DFT results

When GdMo16O44 [No. 1] is calculated with r2SCAN+U, the theoretical VBM–CBM gap is 0.7 eV.

When n-type conduction in SrLaMgNbO6 [No. 82] is calculated with r2SCAN + spin-orbit coupling, the Seebeck coefficient at 900 K and a carrier concentration of 1e+18 cm⁻³ is -820 μV K⁻¹, the Seebeck coefficient at 900 K and a carrier concentration of 1e+19 cm⁻³ is -621 μV K⁻¹, the Seebeck coefficient at 900 K and a carrier concentration of 1e+20 cm⁻³ is -423 μV K⁻¹ and the Seebeck coefficient at 900 K and a carrier concentration of 1e+21 cm⁻³ is -228 μV K⁻¹.

We ran Boltzmann equation in r2SCAN on Mg2Sn2As3P [No. 5] (temperature: 300) and found that its average κL at 300 K (BTE, r2SCAN) is 12.76 W/(m·K), its 300 K lattice thermal conductivity (LTC) in the lowest-κ direction from r2SCAN Boltzmann transport calculations is 11.81 W/(m·K), its ratio of maximum to minimum directional lattice thermal conductivity at 300 K from the Boltzmann transport equation with the r2SCAN functional is 1.19, its mean ratio of phonon line width to phonon frequency at 300 K (DFT-BTE, r2SCAN) is 0.84 % and its Wigner coherence term as a fraction of the total lattice thermal conductivity at 300 K (r2SCAN, Boltzmann transport) is 0.50 %.

When the (001) Mg5In5Ga2 surface [No. 12] (outermost layer half a layer of MgIn2, subsurface Mg2In) is calculated with r2SCAN meta-GGA, the surface energy γ is 0.6 J/m^2.

We ran r2SCAN meta-GGA on Ba5Yb8Zn4O21 [No. 87] and found that its hole eff. mass (ab plane) is 16 m_e and its c-axis hole mass mh,c is 1.1 m_e.

When a-SiO2 with a PdSc metal gate is calculated with r2SCAN with HSE06 band edges (remark: a learned potential made the glass; doubtful), the hole Schottky barrier is 5.76 eV.

We ran DFT-LDA on PbMgSSe [No. 12] (remark: doubtful) and found that its CBM effective mass is 0.30 m_e.

When La2PdSi3 [No. 25] (+3% isotropic strain within the (001) plane) is calculated with HSE06 hybrid DFT, the near-Fermi-level density of states (DOS, window half-width ≈ 0.2 eV) is 0.275 states/eV per atom, the E_strain is 19.40 meV atom⁻¹ and the mean in-plane stress (negative in compression) is 4.654 GPa.

We ran r2SCAN meta-GGA on Zn3(AsO4)2 [P21/c] (at 300 K) and found that its κL is 1.3 W/(m·K), its kL (no isotope scattering) is 1.3 W/(m·K), its κ_lat (grain size 100 nm) is 1.2 W/(m·K), its thermal diffusivity due to phonons is 0.51 mm²/s, its volumetric heat capacity at constant volume is 2.52 MJ/(m³ K) and its heat-capacity-weighted anharmonic linewidth-to-frequency ratio in percent is 5.3.

When Y3Pd5Si [Imma] is calculated with r2SCAN meta-GGA, the formation energy is -1.0 eV per atom.

We ran r2SCAN meta-GGA on LaSeS [Pnma] and found that its density is 5.62 g/cm^3, its energy relative to competing phases is 9 meV atom⁻¹ and its atomisation energy per atom is 5.23 eV per atom.

When Ti2RhIr [No. 65] is calculated with r2SCAN meta-GGA (remark: metallic, and in good metals electrons carry most of the heat), the bulk modulus divided by modulus of rigidity is 3.05, the longitudinal acoustic velocity is 5.44 km s⁻¹, the transverse sound velocity is 2.60 km s⁻¹, the average speed of sound is 2.92 km s⁻¹, the Debye temp. is 354 K and the minimum lattice thermal conductivity is 0.98 W/(m·K).

We ran r2SCAN + spin-orbit coupling on valence-band holes in CsNiCl3-type CsCdBr3 and found that its maximum PF/τ at 300 K is 14 ×10¹⁰ W/(m K² s), its maximum PF/τ at 600 K is 25 ×10¹⁰ W/(m K² s) and its maximum PF/τ at 900 K is 30 ×10¹⁰ W/(m K² s).

We ran r2SCAN+DMFT at 600 K with U = 5.3 eV on NaRh2O4 [No. 227] (u: 5.3, double counting: following, bands: r2scan, kelvin: 600) and found that its spectral weight on magnetic ions normalised to the total at the poorer edge of the DMFT energy gap, assigned 0 if there is no gap or a broad band sets it is 0.00 %.

We ran GGA-PBEsol on Sn_Mg (13-fold site) in Mg2Ga [No. 190] (with 4.17% tin) and found that its unit-cell edge length a is 7.843 Å, its lattice parameter c is 6.689 Å, its average bond length at the dopant site (13 nearest neighbors) is 3.139 Å and its per-atom volume change ΔV/V0 is 0.345 %.

When a-Ge40S23Te37 is calculated with r2SCAN+rVV10 (remark: a learned potential made the glass), the phonon heat capacity Cv(100 K) in the harmonic approximation is 0.206 J/g·K, the phonon heat capacity Cv(150 K) in the harmonic approximation is 0.244 J/g·K, the phonon heat capacity Cv(200 K) in the harmonic approximation is 0.264 J/g·K, the phonon heat capacity Cv(250 K) in the harmonic approximation is 0.275 J/g·K, the phonon heat capacity Cv(300 K) in the harmonic approximation is 0.281 J/g·K and the phonon heat capacity Cv(400 K) in the harmonic approximation is 0.288 J/g·K.